DFT results

Ta2Nb5Co6 in R-3m | r2SCAN meta-GGA | unit cell volume (hexagonal axes): 559.3 Å³ | number of atoms in the cell: 39 | volume per atom: 14.34 Å³
Sc2ZrReC4 in Immm | r2SCAN+rVV10 | unit cell volume: 188.0 Å³ | number of formula units Z: 2
AlY in Pm-3m | GGA-PBEsol | unit cell volume: 45.29 Å³ | number of formula units Z: 1
Au2CdSiS3Te in Cm | GGA-PBEsol (remark: doubtful: it relaxed to a cell whose proportions differ from the given one's by over 8%) | unit cell volume (Z = 2): 364.4 Å³
Ga3AlN4 in C2/m | PET-OMat-S (machine-learned potential) | unit cell volume (32 atoms): 302.0 Å³
Ba4Mg4AsP3O2 in Amm2 | r2SCAN meta-GGA | unit cell volume (Z = 2): 635.1 Å³ | volume per atom: 22.68 Å³
WC-type zirconium monotelluride | GGA-PBEsol | unit cell volume: 46.59 Å³ | number of atoms in the cell: 2
Cs3Cl2I in P-6m2 | GGA-PBE | unit cell volume: 294.4 Å³ | number of formula units Z: 1
K2NiF4-type calcium orthosilicate | r2SCAN meta-GGA | unit cell volume: 148.0 Å³ | number of formula units Z: 2
Zr3GeO in Cmcm | r2SCAN meta-GGA | unit cell volume: 335.8 Å³ | number of formula units Z: 4 | volume per atom: 16.79 Å³
RbInPo in Cmcm | PET-MAD-S 1.6 (machine-learned potential) | unit cell volume: 499.3 Å³ | number of atoms in the cell: 12
ScAu2Sb in P4/mmm | PET-OMAD-S (machine-learned potential) | unit cell volume (Z = 1): 76.59 Å³
KTaS3 in Cmc21 | r2SCAN+rVV10 | unit cell volume: 534.4 Å³ | number of atoms in the cell: 20
NiAu4Cu3 in Pmmm | HISS (remark: doubtful: it relaxed to a cell whose proportions differ from the given one's by over 8%) | unit cell volume: 116.1 Å³ | number of atoms in the cell: 8 | volume per atom: 14.51 Å³
ordered In0.5Ga1.5O3 in R3 | GFN1-xTB (tight binding) | unit cell volume (hexagonal axes): 331.9 Å³ | number of atoms in the cell: 30
hcp zinc metal | GGA-PBE | unit cell volume: 29.96 Å³ | number of atoms in the cell: 2